Computed values

When orthorhombic Ga2SbB2As5 [Imm2] is calculated with r²SCAN, the volume of the unit cell is 396.2 Å³ and the number of atoms in the cell is 20. When alpha-Eu2GeS4 is calculated with r²SCAN, the volume of the unit cell (14 atoms) is 360.6 Å³ and the volume per atom is 25.76 Å³. When FeBr2 [P-3m1] is calculated with PBE+U, the volume of the unit cell (3 atoms) is 92.10 Å³. When hexagonal Ce3Ga3Ge2O10S3 [P-62c] is calculated with vdW-DF2, the volume of the unit cell (Z = 2) is 712.3 Å³.